Calculated properties

Within PBEsol, C$_{3}$Nb$_{2}$Ti$_{2}$ (R-3m) is found to have a G of 136 GPa and a Young's modulus of 345 GPa.
Within r2SCAN, BaMgO$_{7}$Te$_{2}$ (Ama2) is found to have a G of 47.7 GPa, a Young's modulus of 120 GPa, a ν of 0.26, a volumetric mass density of 5.63 g/cm³, a bulk modulus under hydrostatic loading of 76.3 GPa and an A^U of 1.4.
Cs$_{16}$O$_{29}$W$_{7}$ (P1) was studied in r2SCAN, where its G equals 7 GPa and its Young's modulus equals 19 GPa.
Se$_{4}$V (C2/c) was studied in r²SCAN+rVV10, where its G equals 10.5 GPa, its Young's modulus equals 27.2 GPa, its ν equals 0.29, its volumetric mass density equals 4.98 g/cm³, its bulk modulus under hydrostatic loading equals 19.1 GPa and its A^U equals 4.1.
As$_{7}$CGeIn$_{7}$S$_{32}$ (P1) was studied in r²SCAN+rVV10, where its G equals 13 GPa and its Young's modulus equals 33 GPa.
Within r2SCAN, Al$_{8}$YZr$_{3}$ (R3m) is found to have a G of 93.4 GPa, a Young's modulus of 219 GPa, a ν of 0.17, a volumetric mass density of 4.40 g/cm³, a bulk modulus under hydrostatic loading of 110 GPa and an A^U of 0.02.
TiNbPd (P4/nmm) was studied in r2SCAN, where its G equals 45.9 GPa, its Young's modulus equals 126 GPa, its ν equals 0.37, its volumetric mass density equals 8.33 g/cm³, its bulk modulus under hydrostatic loading equals 158 GPa and its A^U equals 0.39.
Within r2SCAN, Sr2Au3Zn2 (Cmcm) is found to have a G of 19.8 GPa, a Young's modulus of 53.7 GPa, a ν of 0.36, a volumetric mass density of 9.19 g/cm³, a bulk modulus under hydrostatic loading of 62.7 GPa and an A^U of 1.5.
LaNaO$_{6}$SrZn$_{3}$ (Pna2$_{1}$) was studied in r2SCAN, where its G equals 47 GPa and its Young's modulus equals 122 GPa.
C$_{14}$H$_{28}$MnN$_{6}$O$_{4}$S$_{2}$ (P-1) was studied in r²SCAN+rVV10, where its G equals 6.7 GPa, its Young's modulus equals 17.5 GPa, its ν equals 0.30, its volumetric mass density equals 1.49 g/cm³, its bulk modulus under hydrostatic loading equals 13.8 GPa and its A^U equals 3.3.
Within r2SCAN, S$_{13}$V$_{7}$ (R3) is found to have a G of 35 GPa and a Young's modulus of 85 GPa.
Within r2SCAN, AgBSe2 (Cc) is found to have a G of 11.4 GPa, a Young's modulus of 29.8 GPa, a ν of 0.31, a volumetric mass density of 4.93 g/cm³, a bulk modulus under hydrostatic loading of 14.1 GPa and an A^U of 12.
Ag$_{2}$Hf$_{3}$ (I4/mmm) was studied in r2SCAN, where its G equals 49.6 GPa, its Young's modulus equals 131 GPa, its ν equals 0.32, its volumetric mass density equals 12.5 g/cm³, its bulk modulus under hydrostatic loading equals 119 GPa and its A^U equals 1.8.
Within r2SCAN, GeNi$_{9}$Sn$_{2}$ (P4/mmm) is found to have a G of 88.6 GPa, a Young's modulus of 231 GPa, a ν of 0.30, a volumetric mass density of 9.63 g/cm³, a bulk modulus under hydrostatic loading of 195 GPa and an A^U of 0.38.
Ca$_{2}$S$_{5}$Sn$_{2}$ (Cmc2$_{1}$) was studied in r²SCAN+rVV10, where its G equals 13.0 GPa, its Young's modulus equals 33.3 GPa, its ν equals 0.28, its volumetric mass density equals 3.51 g/cm³, its bulk modulus under hydrostatic loading equals 18.9 GPa and its A^U equals 5.2.
Li2MnO2 (P-3m1) was studied in r²SCAN+U, where its G equals 64.4 GPa, its Young's modulus equals 163 GPa, its ν equals 0.26, its volumetric mass density equals 3.65 g/cm³, its bulk modulus under hydrostatic loading equals 115 GPa and its A^U equals 0.64.
Sc3CrC4 (Immm) was studied in r2SCAN, where its G equals 135 GPa, its Young's modulus equals 321 GPa, its ν equals 0.19, its volumetric mass density equals 4.22 g/cm³, its bulk modulus under hydrostatic loading equals 172 GPa and its A^U equals 0.09.
La$_{2}$Rh$_{6}$Sb (C2/m) was studied in r2SCAN, where its G equals 46.8 GPa, its Young's modulus equals 127 GPa, its ν equals 0.35, its volumetric mass density equals 9.91 g/cm³, its bulk modulus under hydrostatic loading equals 143 GPa and its A^U equals 0.52.
Mo$_{4}$Ti (R-3m) was studied in r2SCAN, where its G equals 99.1 GPa, its Young's modulus equals 261 GPa, its ν equals 0.32, its volumetric mass density equals 9.19 g/cm³, its bulk modulus under hydrostatic loading equals 238 GPa and its A^U equals 0.37.
Al$_{2}$LiSbTe$_{2}$ (I-4m2) was studied in r²SCAN+rVV10, where its G equals 18 GPa and its Young's modulus equals 47 GPa.
tricalcium uranate (R-3) was studied in r2SCAN, where its G equals 43 GPa and its Young's modulus equals 114 GPa.
Rh2NbGa (I4/mmm) was studied in r²SCAN+rVV10, where its G equals 80 GPa and its Young's modulus equals 216 GPa.
rhombohedral YOF (R-3m) was studied in r2SCAN, where its G equals 70 GPa and its Young's modulus equals 180 GPa.
Within r2SCAN, InNi$_{2}$Nd$_{2}$ (P4/mbm, #127) is found to have a G of 33 GPa and a Young's modulus of 86 GPa.
AuCNbTa (R3m) was studied in r2SCAN, where its G equals 75.3 GPa, its Young's modulus equals 202 GPa, its ν equals 0.34, its volumetric mass density equals 13.5 g/cm³, its bulk modulus under hydrostatic loading equals 214 GPa and its A^U equals 0.06.
AuSiSr$_{2}$ (P2$_{1}$/m) was studied in r2SCAN, where its G equals 21.2 GPa, its Young's modulus equals 54.4 GPa, its ν equals 0.28, its volumetric mass density equals 5.70 g/cm³, its bulk modulus under hydrostatic loading equals 41.6 GPa and its A^U equals 0.71.
BaZnInGa2 (Imm2) was studied in r2SCAN, where its G equals 30.1 GPa, its Young's modulus equals 75.2 GPa, its ν equals 0.25, its volumetric mass density equals 6.37 g/cm³, its bulk modulus under hydrostatic loading equals 49.5 GPa and its A^U equals 0.47.
AgK$_{2}$O$_{2}$Rb (Pnnm) was studied in r2SCAN, where its G equals 11.3 GPa, its Young's modulus equals 29.3 GPa, its ν equals 0.30, its volumetric mass density equals 3.60 g/cm³, its bulk modulus under hydrostatic loading equals 23.8 GPa and its A^U equals 3.3.
HfN$_{6}$Sc$_{5}$ (C2/m) was studied in r2SCAN, where its G equals 177 GPa, its Young's modulus equals 421 GPa, its ν equals 0.19, its volumetric mass density equals 5.93 g/cm³, its bulk modulus under hydrostatic loading equals 225 GPa and its A^U equals 0.00.
Within r2SCAN, InRh4S8 (F-43m) is found to have a G of 21.9 GPa, a Young's modulus of 60.1 GPa, a ν of 0.37, a volumetric mass density of 5.05 g/cm³, a bulk modulus under hydrostatic loading of 78.5 GPa and an A^U of 0.73.
Within r2SCAN, Ag$_{3}$In$_{2}$O$_{12}$P$_{3}$ (C2/c) is found to have a G of 37.2 GPa, a Young's modulus of 99.1 GPa, a ν of 0.33, a volumetric mass density of 5.64 g/cm³, a bulk modulus under hydrostatic loading of 95.2 GPa and an A^U of 0.55.
Within r²SCAN+U, C$_{2}$CoO$_{6}$Sr (P-1) is found to have a G of 33.1 GPa, a Young's modulus of 88.9 GPa, a ν of 0.34, a volumetric mass density of 3.81 g/cm³, a bulk modulus under hydrostatic loading of 88.5 GPa and an A^U of 2.7.